According to r2SCAN, rhombohedral Hf2NiGa3 (R-3m, no. 166) has a unit-cell volume (hexagonal axes) of 282.6 Å³, a number of formula units Z of 3 and a volume per atom of 15.70 Å³.